crystal  symmetry  system  method  remark  result
corundum alumina  -  interstitial Be diffusion, 2+ charge state  RPA+ on HSE06's orbitals  this method missed its lab check  3D migration barrier 1.85 eV
Bi3 Cr4 O12 Y1  Pm  -  DFT-HSE06  -  max abs(m) in Cr atomic spheres 2.43 Bohr magnetons
Sm3MnGaS7  P63  -  DFT-r2SCAN  -  energy offset ΔE to the next same-spin valence band 0.00 eV
Ba3GaSb  C2/m  -  r2SCAN+rVV10  -  elastic stiffness C44 13.0 GPa; elastic stiffness C55 9.9 GPa; elastic stiffness C66 8.9 GPa; elastic stiffness C15 -6.3 GPa; elastic stiffness C25 -0.9 GPa; elastic stiffness C35 -3.8 GPa
Pt2Ge(10-10)/CuPN2(110)  -  -  r2SCAN+rVV10  -  smallest cross-interface atomic separation 1.91 Å; interface dipole -0.25 eV
Ag2Li2SrP2  R-3m  -  DFT-r2SCAN  -  me* 0.34 m₀
silicon barium oxynitride glass (Ba/(Si+Ba) = 0.05, N/(N+O) = 0.19)  -  -  r2SCAN+rVV10  a learned potential made the glass  mass density (ρ) 2.58 g/cm^3
Ga2 Ir1 Ti3  C2/c  -  DFT-r2SCAN  -  absorptive part of the interband relative permittivity at 3 eV 18; absorptive part of the interband relative permittivity at 5 eV 11
GeSi7O16  P3121  -  DFT-r2SCAN  -  bulk modulus B0 40 GPa
F6 Y1 Zr1  Fm-3m  +1.5% axial strain along [110] at fixed cross-section  DFT-PBEsol  -  frequency of the lowest Γ-point optical mode (negative values denote imaginary frequencies) 69.01 cm^-1
Mg1 O9 V4  P4/n  300 K  r2SCAN+U  -  third- to second-order force ratio F3/F2 in percent at classical thermal displacements 16; percentage contribution of four-phonon processes to the scattering of heat-carrying phonons 18; wave-like tunneling share of κL in percent 37
Cl8 Cu2 Hf1 Na1  P-1  -  r2SCAN+U+rVV10  -  ΔE_hull 34 meV/atom; calculated density 3.58 g/cm^3; ΔHf (incl. SOC) -1.500 eV/atom